Calculated properties

Fm-3m TbAs(100) on Fm-3m Cu(100) was studied in r2SCAN+rVV10, where its separation work equals 1.91 J/m2, its shortest interatomic distance across the interface equals 2.53 Å and its contact potential difference equals -0.640 eV.

Na3WF7 [Cm] was studied in r2SCAN+U, where its 5d orbital population per W atom (occupied states) equals 3.3, its normalized first moment of the occupied W 5d projected density of states about the VBM equals -3.81 eV, its 2p orbital population per F atom (occupied states) equals 5.7 and its normalized first moment of the occupied F 2p projected density of states about the VBM equals -4.62 eV.

Within DFT-r2SCAN, SrPtRuO6 [P312] (600 K) (remark: metallic, and in good metals electrons carry most of the heat; the lattice part leaves out scattering by electrons, so may be too high) is found to have a phononic part of the thermal conductivity of 2.8 W/(m·K), an isotope-pure lattice thermal conductivity (LTC) of 2.8 W/(m·K), a phonon thermal conductivity κ_ph in grains of size 100 nm of 2.4 W/(m·K), a lattice thermal diffusivity α_L of 1.0 mm²/s, a volumetric heat capacity at constant volume of 2.77 MJ/(m³ K) and a heat-capacity-weighted anharmonic linewidth-to-frequency ratio in percent of 3.7.

LaMnTiSi2 [I-4m2] was studied in MACE-MPA-0 (machine-learned potential), where its E_f equals -0.63 eV per atom.

Within r2SCAN+rVV10, YPSe2S2 [P-1] is found to have a square root of the per-axis mean-square displacement (MSD) of Y at 0 K of 0.045 Å, a square root of the per-axis mean-square displacement (MSD) of P at 0 K of 0.049 Å, a square root of the per-axis mean-square displacement (MSD) of Se at 0 K of 0.047 Å and a square root of the per-axis mean-square displacement (MSD) of S at 0 K of 0.058 Å.

Within DFT-r2SCAN, HfRhPtAl [I-4m2] is found to have an unscreened free-carrier plasma energy ħω_p of 2.66 eV, an unscreened plasma energy (minimum over polarisation directions) of 2.02 eV, a lowest plasmon frequency of 17.37 eV, an α_s (opaque sample) of 47 %, a VLT (10 nm film) of 18 % and a hyperbolic bandwidth of 0.00 eV.

Within DFT-HSE06, a (101)-oriented surface of Ti3Ni4Sb4 [I-42m] (Sb termination above Ni, from the bulk band edges) is found to have a surface EA of 4.09 eV.

MnNi5Ga6 [Immm] ((001) biaxial strain, ε_∥ = +2%, ε_⊥ = 0) was studied in DFT-HSE06 (remark: not the ground state; doubtful: it relaxed to a cell whose proportions differ from the given one's by over 8%), where its N(E) within ~0.4 eV of E_F equals 0.271 states/eV per atom, its spin polarization near the Fermi level equals -8.04 %, its max. atomic spin moment m_s equals 4.183 Bohr magnetons, its E_strain equals 9.287 meV per atom and its mean in-plane stress σ_∥ (positive = tensile) equals 5.506 GPa.

Holes in ZrS3 [Cmcm] was studied in r2SCAN with spin–orbit coupling (remark: The undoped crystal's own electrons and holes change the coefficient by 10 μV/K or more up to 10¹⁸ per cm³ at 900 K, and the second set's often at heavier doping and lower temperature too. Those values hang on the gap, and on giving electrons and holes the same relaxation time. r2SCAN usually makes a gap too narrow. HSE06 gives these bands a gap of 1.82 eV), where its Seebeck coefficient at 900 K and a carrier concentration of 1e+18 cm⁻³ equals 733 μV/K, its Seebeck coefficient at 900 K and a carrier concentration of 1e+19 cm⁻³ equals 567 μV/K, its Seebeck coefficient at 900 K and a carrier concentration of 1e+20 cm⁻³ equals 371 μV/K and its Seebeck coefficient at 900 K and a carrier concentration of 1e+21 cm⁻³ equals 183 μV/K.

Within DFT-r2SCAN, BaGa2GeS6 [P1] is found to have a second-order elastic constant C45 of 3.1 GPa, a second-order elastic constant C46 of 1.2 GPa and a second-order elastic constant C56 of 3.5 GPa.

Electrons in K3(B12H12)Br [R-3m] was studied in r2SCAN with spin–orbit coupling, where its (PF/τ)_max (300 K) equals 2.8 ×10¹⁰ W/(m K² s), its (PF/τ)_max (600 K) equals 9.4 ×10¹⁰ W/(m K² s) and its (PF/τ)_max (900 K) equals 18 ×10¹⁰ W/(m K² s).

FeCo2 [I4/mmm] was studied in r2SCAN with spin–orbit coupling, where its magnetocrystalline anisotropy constant equals -0.81 MJ/m³, its E_MCA equals -0.057 meV per magnetic atom and its spin contribution to the magnetization equals 2.26 T.

Within DFT-r2SCAN, the Y–AlGaSb2(001) interface is found to have an interfacial energy of -2.36 J/m2.

Within r2SCAN+rVV10, Y4Se2S [R-3m] is found to have a zz component of the Se electric-field-gradient tensor in its principal axis system of 2.11 ×10²¹ V/m², an asymmetry parameter η of the Se EFG tensor of 0.00, a zz component of the S electric-field-gradient tensor in its principal axis system of 0.12 ×10²¹ V/m², an asymmetry parameter η of the S EFG tensor of 0.00, a magnitude of the S quadrupole coupling constant of 0.203 MHz and a S NQR frequency ν_NQR (highest line) of 0.101 MHz.

Ca4Si3O9(OH)2 [Ama2] was studied in DFT-r2SCAN, where its electron effective mass along a equals 0.50 m_e, its electron effective mass along c equals 0.51 m_e and its electron effective mass m_e* along the b direction equals 0.54 m_e.

Within r2SCAN+rVV10, AcS [Fm-3m] is found to have a mean Bader basin volume V_Bader of Ac of 26.5 Å^3 and a mean Bader basin volume V_Bader of S of 29.6 Å^3.